Simulation summary

We ran r2SCAN+U+rVV10 on Tl2TiCl5 [Pmmm] and found that its energy above hull is 35 meV/atom, its density is 4.55 g/cm³ and its formation energy with spin-orbit coupling is -1.474 eV/atom. We ran r2SCAN+U+rVV10 on MnF6 [P-1] and found that its energy above hull is 136 meV/atom and its density is 3.35 g/cm³. When Cs2NaLiSe2 [Ibam] is calculated with r2SCAN+rVV10, the energy above hull is 9 meV/atom, the cohesive energy is 2.98 eV/atom and the density is 4.11 g/cm³. We ran DFT-r2SCAN on Ba2(OH)2ICl [P3m1] and found that its energy above hull is 25 meV/atom, its cohesive energy is 4.31 eV/atom, its density is 4.03 g/cm³ and its formation energy with spin-orbit coupling is -2.180 eV/atom. We ran r2SCAN+U on RbTlCoO3 [P-1] and found that its energy above hull is 94 meV/atom, its density is 6.16 g/cm³ and its formation energy with spin-orbit coupling is -1.119 eV/atom. We ran r2SCAN+rVV10 on C2H10Cl4CuN2 [P21/c] and found that its energy above hull is 54 meV/atom, its cohesive energy is 3.59 eV/atom and its density is 2.15 g/cm³. We ran DFT-r2SCAN on Na2AgAsO4 [Pmn21] and found that its energy above hull is 5 meV/atom, its cohesive energy is 3.90 eV/atom and its density is 4.11 g/cm³. We ran r2SCAN+rVV10 on CsK3Na2Bi2 [P3m1] and found that its energy above hull is 24 meV/atom, its cohesive energy is 1.88 eV/atom, its density is 3.62 g/cm³ and its formation energy with spin-orbit coupling is -0.509 eV/atom. When AgAuSe4 [P2/c] is calculated with DFT-r2SCAN, the energy above hull is 5 meV/atom, the cohesive energy is 2.83 eV/atom, the density is 7.17 g/cm³ and the formation energy with spin-orbit coupling is -0.104 eV/atom. We ran r2SCAN+rVV10 on HfP2Se6 [R3] and found that its energy above hull is 0.0 meV/atom, its cohesive energy is 3.92 eV/atom, its density is 4.91 g/cm³ and its formation energy with spin-orbit coupling is -0.584 eV/atom. We ran r2SCAN+rVV10 on Rb2TlVSe4 [I-42m] and found that its energy above hull is 26 meV/atom, its cohesive energy is 3.50 eV/atom, its density is 4.87 g/cm³ and its formation energy with spin-orbit coupling is -1.020 eV/atom. When SrCaAsI [R3m] is calculated with r2SCAN+rVV10, the energy above hull is 6 meV/atom, the cohesive energy is 3.84 eV/atom, the density is 4.16 g/cm³ and the formation energy with spin-orbit coupling is -1.667 eV/atom. We ran DFT-r2SCAN on TlCeCuS3 [Cmcm] and found that its energy above hull is 0.0 meV/atom, its cohesive energy is 4.43 eV/atom, its density is 5.74 g/cm³ and its formation energy with spin-orbit coupling is -1.267 eV/atom. When C13H24OS2 [P21] is calculated with r2SCAN+rVV10, the energy above hull is 85 meV/atom, the cohesive energy is 4.30 eV/atom and the density is 1.32 g/cm³. When SrCd2O3 [Immm] is calculated with DFT-r2SCAN, the energy above hull is 12 meV/atom, the cohesive energy is 3.90 eV/atom and the density is 6.99 g/cm³. When LaB12H12 [P31c] is calculated with DFT-r2SCAN, the energy above hull is 0.0 meV/atom, the cohesive energy is 4.56 eV/atom and the density is 1.90 g/cm³.